Simulation summary

## Pt$_2$Pd$_4$Ni in Cmmm
r2SCAN results
mean imaginary dielectric constant ε₂ due to interband transitions at wavelengths of 800 to 2500 nm: 66

## SrGa3Ge in I4mm
r2SCAN results
mean imaginary dielectric constant ε₂ due to interband transitions at wavelengths of 800 to 2500 nm: 32

## PtIr$_2$Rh in P4mm
r2SCAN results
mean imaginary dielectric constant ε₂ due to interband transitions at wavelengths of 800 to 2500 nm: 94

## PtRh$_4$La$_2$B$_4$ in Fmmm
r2SCAN results
mean imaginary dielectric constant ε₂ due to interband transitions at wavelengths of 800 to 2500 nm: 26

## ZnAmPO in R$\bar{3}$m
r2SCAN results
mean imaginary dielectric constant ε₂ due to interband transitions at wavelengths of 800 to 2500 nm: 10

## MgTi2Ir2 in P4/mbm
r2SCAN results
mean imaginary dielectric constant ε₂ due to interband transitions at wavelengths of 800 to 2500 nm: 21

## Ti3CoZn2 in P4/mmm
r2SCAN results
mean imaginary dielectric constant ε₂ due to interband transitions at wavelengths of 800 to 2500 nm: 29

## Zn$_2$Au$_3$ in Fdd2
r2SCAN results
mean imaginary dielectric constant ε₂ due to interband transitions at wavelengths of 800 to 2500 nm: 38

## Ir$_3$HfMg$_2$ in Cmmm
r2SCAN results
mean imaginary dielectric constant ε₂ due to interband transitions at wavelengths of 800 to 2500 nm: 20

## Ti2NbC2 in C2/c
r2SCAN results
mean imaginary dielectric constant ε₂ due to interband transitions at wavelengths of 800 to 2500 nm: 24

## Ni3RhSi4 in Pm
r2SCAN results
mean imaginary dielectric constant ε₂ due to interband transitions at wavelengths of 800 to 2500 nm: 20

## Y3RhIr2In3 in P-62m
r2SCAN results
mean imaginary dielectric constant ε₂ due to interband transitions at wavelengths of 800 to 2500 nm: 44

## La2Pd3Zn in Fmmm
r2SCAN results
mean imaginary dielectric constant ε₂ due to interband transitions at wavelengths of 800 to 2500 nm: 30

## rhombohedral Ni$_3$S$_2$
r2SCAN results
mean imaginary dielectric constant ε₂ due to interband transitions at wavelengths of 800 to 2500 nm: 46

## Ga$_4$Zn$_3$Ca$_2$Ge in P$\bar{4}$m2
r2SCAN results
mean imaginary dielectric constant ε₂ due to interband transitions at wavelengths of 800 to 2500 nm: 26

## InMnMoC in P$\bar{3}$m1
r2SCAN results
mean imaginary dielectric constant ε₂ due to interband transitions at wavelengths of 800 to 2500 nm: 24